Computed values

Compound & Space group & Functional & Net magnetic moment [μB/formula unit] \\
\hline
Ba3O(TeO3)2 & C2/c & r2SCAN & 0.00 \\
Co$_{3}$Si & P6$_{3}$/mmc & r2SCAN & 3.95 \\